crystal & space group & functional & remark & ratio of bulk modulus to shear modulus & longitudinal acoustic velocity [km/s] & sound velocity v$_{T}$ (shear mode) [km/s] & Debye velocity [km/s] & Debye temp. [K] & minimum lattice thermal conductivity [W m⁻¹ K⁻¹] \\
\hline
Mo$_{2}$IrB$_{2}$ & #58 & r2SCAN meta-GGA & metallic, and in good metals electrons carry most of the heat & 2.09 & 6.66 & 3.60 & 4.02 & 535 & 1.5 \\
Ba2Sr2In3 & R-3m & r2SCAN meta-GGA & metallic, and in good metals electrons carry most of the heat & 1.59 & 2.82 & 1.65 & 1.83 & 158 & 0.29 \\
ZrAu4 & I4/m & r2SCAN meta-GGA & metallic, and in good metals electrons carry most of the heat & 4.42 & 3.55 & 1.48 & 1.67 & 190 & 0.53 \\
Sc$_{3}$ZrPd$_{4}$ & #166 & r2SCAN meta-GGA & metallic, and in good metals electrons carry most of the heat & 3.21 & 4.80 & 2.25 & 2.53 & 287 & 0.75 \\
ZrCrAl$_{5}$ & #123 & r2SCAN meta-GGA & metallic, and in good metals electrons carry most of the heat & 1.49 & 6.98 & 4.15 & 4.60 & 530 & 1.3 \\
CuSi2P3 & Imm2 & r2SCAN meta-GGA & - & 1.66 & 7.60 & 4.39 & 4.88 & 555 & 1.3 \\
Pt$_{4}$Zn$_{3}$Ga & #139 & r2SCAN meta-GGA & metallic, and in good metals electrons carry most of the heat & 2.70 & 4.42 & 2.20 & 2.47 & 303 & 0.83 \\
CePdSn & #189 & r2SCAN meta-GGA & metallic, and in good metals electrons carry most of the heat & 2.10 & 4.10 & 2.21 & 2.47 & 257 & 0.58 \\
melilite-type Nd$_{2}$Be$_{2}$SiO$_{7}$ & - & r2SCAN meta-GGA & - & 1.85 & 7.25 & 4.06 & 4.52 & 599 & 1.7 \\
SrNi$_{5}$Si$_{2}$ & #71 & r2SCAN meta-GGA & metallic, and in good metals electrons carry most of the heat & 1.77 & 5.55 & 3.15 & 3.50 & 433 & 1.1 \\
YRu$_{2}$B$_{2}$ & #70 & r2SCAN meta-GGA & metallic, and in good metals electrons carry most of the heat & 3.21 & 6.10 & 2.86 & 3.22 & 395 & 1.1 \\
CaGaO(BO$_{3}$) & #37 & r2SCAN meta-GGA & - & 3.26 & 6.17 & 2.88 & 3.24 & 406 & 1.2 \\
CsNa$_{3}$U$_{4}$Mo$_{2}$O$_{20}$ & #2 & r2SCAN meta-GGA & - & 1.82 & 3.55 & 2.00 & 2.23 & 261 & 0.65 \\
YRuIn$_{3}$ & #221 & r2SCAN meta-GGA & metallic, and in good metals electrons carry most of the heat & 2.11 & 4.40 & 2.37 & 2.65 & 284 & 0.66 \\
FeRuAl2 & P2/m & r2SCAN meta-GGA & metallic, and in good metals electrons carry most of the heat & 1.66 & 6.59 & 3.81 & 4.23 & 536 & 1.4 \\
Ba$_{3}$Ca$_{4}$Au$_{4}$ & #71 & r2SCAN meta-GGA & metallic, and in good metals electrons carry most of the heat & 3.23 & 2.65 & 1.24 & 1.40 & 130 & 0.28 \\
C$_{4}$H$_{8}$Cl$_{2}$CuN$_{2}$O$_{4}$ & #15 & r²SCAN+rVV10 & - & 2.07 & 4.27 & 2.31 & 2.58 & 353 & 1.0 \\
ZnIn2TeS3 & P1 & r²SCAN+rVV10 & - & 2.05 & 3.73 & 2.03 & 2.27 & 227 & 0.49 \\
La$_{4}$RhPt$_{2}$ & #12 & r2SCAN meta-GGA & metallic, and in good metals electrons carry most of the heat & 3.06 & 2.80 & 1.34 & 1.50 & 145 & 0.32 \\
Y2MgPd & P4/mmm & r2SCAN meta-GGA & metallic, and in good metals electrons carry most of the heat & 2.18 & 4.25 & 2.27 & 2.53 & 260 & 0.58 \\
Sc3CuAu2 & P4/mmm & r2SCAN meta-GGA & metallic, and in good metals electrons carry most of the heat & 2.48 & 4.35 & 2.23 & 2.50 & 281 & 0.70 \\
BaPr2CuO5 & P4/mbm & r2SCAN meta-GGA & - & 2.08 & 5.56 & 3.01 & 3.36 & 406 & 1.1 \\
Ca$_{7}$Pd$_{2}$Ag$_{2}$ & #44 & r2SCAN meta-GGA & metallic, and in good metals electrons carry most of the heat & 2.51 & 3.77 & 1.92 & 2.15 & 209 & 0.45 \\
Zr$_{4}$InSn & #124 & r2SCAN meta-GGA & metallic, and in good metals electrons carry most of the heat & 1.70 & 5.08 & 2.92 & 3.24 & 339 & 0.75 \\